First-principles data

crystal, space group, functional, ΔE_hull [meV/atom], cohesive energy [eV/atom], D(E_F) [per eV per atom], unenhanced Sommerfeld coefficient γ [mJ/(mol K²)], volumetric mass density [g/cm^3], experimental value
MoGe2, P6222, DFT-r2SCAN, 93, 4.51, 0.07, 0.48, 8.88, "MoGe2 (β, MoSi2 type, I4/mmm): density 8.91 g/cm³ (calculated from X-ray cell)"